Simulation summary

| Compound | Method | Remark | Unrelaxed work of separation [J/m²] | Spacing [Å] | Work function of the contact [eV] | Change of vacuum level on adding the sheet [eV] |
|---|---|---|---|---|---|---|
| GeSe monolayer/Td-MoTe₂ | r²SCAN+rVV10 | - | 0.325 | 3.289 | 4.740 | 0.050 |
| WSSe monolayer (S side down)/Nb(100) | r²SCAN+rVV10 | the sheet didn't stay whole | 3.750 | 2.045 | 3.634 | 0.412 |